crystal, symmetry, functional, remark, CBM effective mass [m_e]
C14F8S2, "P2_1/c, #14", LDA, doubtful: it relaxed to a cell whose proportions differ from the given one's by over 8%, 2.93